Computed values

SrZrN2 (R-3m), (10-14) surface, ending in N over SrZr, from the bulk band edges; DFT (r2SCAN); surface EA: 2.34 eV
Tl2Cu2ThTe4 (C2/m); r²SCAN+rVV10; ⟨V_Bader⟩(Tl): 31.8 Å³; ⟨V_Bader⟩(Cu): 15.7 Å³; ⟨V_Bader⟩(Th): 23.2 Å³; ⟨V_Bader⟩(Te): 37.6 Å³
SrAuAl4 (Cmcm), (110) surface; DFT (r2SCAN); γ_surf: 0.91 J/m^2
RbCoNpSe3 (P21/m); r²SCAN+rVV10; energy above hull (E_hull): 31 meV atom⁻¹; cohesion energy: 4.41 eV per atom; crystallographic density Dx: 5.90 g cm⁻³; formation energy E_f calculated with spin–orbit coupling (SOC): -1.254 eV per atom
sulvanite-type Cu3VTe4, Mg_{Cu}; r²SCAN+rVV10 with HSE06 band edges (remark: further charges may be stable); zero-phonon line (ZPL) for electron capture at q = +1: 0.67 eV; reorganisation energy λ for electron capture by a centre of charge +1: 0.04 eV; luminescence peak if a centre of charge +1 captures an electron radiatively: 0.63 eV; luminescence band width at 300 K for capture of an electron by the defect with charge +1: 0.11 eV
YPd8Ag2 (C2/m); DFT (r2SCAN); imaginary dielectric function ε2 (interband only) at 3 eV: 12; imaginary dielectric function ε2 (interband only) at 5 eV: 5.6
spinel CoGa2O4, start: r²SCAN; spin-polarised G0W0 from r²SCAN (with r²SCAN+U's spin-orbit coupling added); fundamental gap from one-shot GW on top of r2SCAN with SOC included: 3.05 eV; splitting between majority- and minority-spin CBMs in r²SCAN-based G0W0 with spin-orbit interaction: 0.00 eV; spin-orbit-corrected offset of the lowest empty d level above EC in single-shot GW starting from r2SCAN: 1.42 eV
Ca2LaYGa2O8 (P21/m); HSEsol; theoretical band gap Eg: 5.07 eV
NaYPoTe (R-3m); DFT (PBEsol); theoretical min. direct gap: 1.817 eV
Hf6Sn2As (P-62m); DFT (r2SCAN); unscreened Drude plasma energy: 2.40 eV; lowest bare plasma energy over all polarisations: 1.52 eV; lowest-energy plasmon: 17.55 eV; fraction of incident sunlight absorbed by an opaque specimen: 44 %; visible transmittance T_vis at a film thickness of 10 nm: 20 %; spectral width of the hyperbolic regime: 0.00 eV
SrZrSb (I4/mmm); MACE-MPA-0 (machine-learned potential); C44: 27.35 GPa; Voigt-Reuss-Hill Poisson ratio ν_VRH: 0.261; longitudinal wave speed cL in a polycrystal: 3.730 km s⁻¹; aggregate shear-wave velocity VS: 2.122 km s⁻¹; Debye characteristic temperature from elastic data: 227.5 K
C10H12N2OS2 (P-1); r²SCAN+rVV10; hole effective mass at 26° from [1−10]: 0.96 m₀; hole effective mass at 20° from [110]: 5.2 m₀
PdSiS3 (C2/m); r²SCAN+rVV10; rms displacement u_rms of Pd along [100] at T = 298 K: 0.130 Å; √⟨u_b²⟩ of Pd at 298 K: 0.082 Å; rms thermal displacement of Pd atoms parallel to c at 298 K: 0.105 Å; rms displacement u_rms of Si along [100] at T = 298 K: 0.137 Å; √⟨u_b²⟩ of Si at 298 K: 0.083 Å; rms thermal displacement of Si atoms parallel to c at 298 K: 0.107 Å
SrSnN2 (R-3m); DFT (r2SCAN); net magnetization: 0.00 μB per atom
RbAgUSe3 (Cmcm); r²SCAN+rVV10; ⟨V_Bader⟩(Rb): 27.7 Å³; ⟨V_Bader⟩(Ag): 20.7 Å³; ⟨V_Bader⟩(U): 20.7 Å³; ⟨V_Bader⟩(Se): 33.8 Å³
Sr2Pd2Ag (Immm); DFT (r2SCAN); absorption cross section per unit volume of a small sphere in water from 400 to 700 nm: 24 μm²/μm³; absorption cross section per unit volume of a small sphere in water from 700 to 1350 nm: 9.0 μm²/μm³